Calculated properties

With r²SCAN, we obtain for monoclinic Zr3Fe (C2/m) a principal EFG component V_zz at the Fe site of 4.26 ×10²¹ V/m² and an electric field gradient asymmetry η at the iron nucleus of 0.30.